Calculated properties

Crystal  Space group  Theory  Density of states at the Fermi energy [per eV per atom]
Sr4ZnSn8  Pmm2, #25  r²SCAN  0.42